Simulation summary

Ba1 O6 Ru1 Sr1 Ti1 in I-4m2 by MACE-MPA-0 (machine-learned potential) => unit cell volume (Z = 2) 257.1 Å³
alpha-PbF2 in Pnma by r2SCAN+rVV10 => volume of the conventional unit cell 186.7 Å³, number of formula units Z 4
Ag2 Ce1 Ge2 in I4/mmm by DFT-PBEsol => volume of the unit cell (Z = 2) 195.9 Å³
O3 Pb1 Ti1 in Amm2 by SevenNet-0 (machine-learned potential) => volume of the conventional unit cell 130.2 Å³, number of atoms in the cell 10
famatinite Cu3SbS4 by PET-OMAD-S (machine-learned potential) => unit cell volume 303.1 Å³, number of atoms in the cell 16
B4 Mo2 Nb1 Ta1 in Pm by DFT-PBEsol => conventional cell volume 85.12 Å³, number of formula units Z 1
Ge2 La1 Sr1 in Pmc21 by DFT-r2SCAN => unit-cell volume (8 atoms) 221.3 Å³
Ge3 O8 Ti1 in P3m1 by DFT-PBEsol => cell volume (12 atoms) 260.6 Å³
Sn3Ge2 in P4/mbm by DFT-PBE => volume of the unit cell 247.6 Å³, number of atoms in the cell 10
B-type Sc2O3 by rigid-ion Morse (force field) => volume of the unit cell 347.5 Å³, number of atoms in the cell 30
Mo1 Ni3 in Pmmn by PET-OMat-S (machine-learned potential) => conventional cell volume (8 atoms) 94.41 Å³
Au1 Cd2 Ge2 Pt1 in R-3m by DFT-PBE => unit cell volume (hexagonal axes) 385.6 Å³, number of atoms in the cell 18, volume per atom 21.42 Å³
InTe in Fm-3m by DFT-PBEsol => cell volume (8 atoms) 232.6 Å³
A15 V3Si in Pm-3n by MACE-MPA-0 (machine-learned potential) => unit-cell volume 101.5 Å³, number of formula units Z 2, volume per atom 12.69 Å³
Mg1 Se2 Zn1 in R3m by optB88-vdW => unit cell volume (hexagonal axes, 12 atoms) 305.3 Å³
Si4 V1 W1 in Cmmm by PET-OMat-S (machine-learned potential) => unit cell volume 160.1 Å³, number of atoms in the cell 12
Ca1 Cu2 in Imma by DFT-r2SCAN => volume of the unit cell 218.3 Å³, number of formula units Z 4
NiCo6Ag in P4/mmm by DFT-PBEsol => volume of the unit cell (Z = 1) 89.64 Å³
H1 O1 Rb1 in Cmc21 by r2SCAN+rVV10 => cell volume 182.6 Å³, number of formula units Z 4, volume per atom 15.22 Å³
Bi1 Lu1 Na2 Te4 in P2/c by r2SCAN+rVV10 => unit cell volume 499.7 Å³, number of atoms in the cell 16
Bi2 Mn1 S4 in C2/m by r2SCAN+rVV10 => conventional cell volume 653.0 Å³, number of formula units Z 4, volume per atom 23.32 Å³
Al1 As1 B3 P3 in Pmm2 by DFT-r2SCAN => unit cell volume (8 atoms) 113.0 Å³
Co23 Lu6 in Fm-3m by DFT-r2SCAN => volume of the conventional unit cell 1572 Å³, number of formula units Z 4
F6 Mg1 Ti1 in R-3 by DFT-HSE06 (remark: doubtful) => volume of the unit cell (hexagonal axes) 342.1 Å³, number of formula units Z 3, volume per atom 14.25 Å³